Computed values

Q: What does r2SCAN+rVV10 give for a-(Ga2O3)0.247(ZnO)0.387(SnO2)0.28(Al2O3)0.087 (remark: a learned potential made the glass; this method failed its lab check; its conductivities tend to be low)?
A: The Allen–Feldman κ at 600 K is 0.907 W/(m K).